Calculated properties

crystal	symmetry	theory	heat of formation [eV atom⁻¹]
SrCa₂In₂N₄	P2₁, #4	r2SCAN	-0.7